Computed values

Within LDA, CsNaS (P4/nmm) is found to have an electron effective mass of 0.60 electron masses.